Computed values

aluminum vanadate (C2221, no. 20)
functional: r2SCAN
max. electronic part of the linear EO coefficient r: 2.12 pm/V